DFT results

Task: estimate the bond-order (force field) result for zincblende AsGa [F-43m] (ε_[110] = -2.4%, uniaxial).
Answer: minimum optical phonon frequency ω_min at the Γ point (imaginary modes negative) 308.4 cm^-1

Task: estimate the DFT (PBE) result for Al2NP [R-3m].
Answer: minimum optical phonon frequency ω_min at the Γ point (imaginary modes negative) 175.9 cm^-1

Q: What does GFN1-xTB (tight binding) give for beta-Sn [I41/amd] (under 2 GPa)?
A: The minimum optical phonon frequency ω_min at the Γ point (imaginary modes negative) is -53.62 cm^-1.

Task: estimate the DFT (PBE) result for D022 Al3Ti [I4/mmm] (under biaxial strain of +1.5% in the (001) plane).
Answer: minimum optical phonon frequency ω_min at the Γ point (imaginary modes negative) 193.9 cm^-1

Q: What does PET-OMat-S (machine-learned potential) give for ordered Mg0.5Zn0.5O [P-6m2] (ε_[1-100] = +2%, uniaxial)?
A: The minimum optical phonon frequency ω_min at the Γ point (imaginary modes negative) is 191.2 cm^-1.

Q: What does DFT (PBEsol) give for Al2RhTi [P4/mmm]?
A: The minimum optical phonon frequency ω_min at the Γ point (imaginary modes negative) is 145.5 cm^-1, the ab-plane electron-phonon resistivity at 300 K is 21.00 μΩ·cm, the e-ph resistivity at 300 K (I ∥ c) is 34.67 μΩ·cm, the total EPC strength λ is 0.494 and the conduction-electron mean free path at 300 K is 5.369 nm.

Q: What does DFT (PBEsol) give for GeMgN2 [P3m1]?
A: The minimum optical phonon frequency ω_min at the Γ point (imaginary modes negative) is 157.4 cm^-1.

Task: estimate the PET-MAD-S 1.6 (machine-learned potential) result for Mo3NbW2 [C2/m].
Answer: minimum optical phonon frequency ω_min at the Γ point (imaginary modes negative) 116.8 cm^-1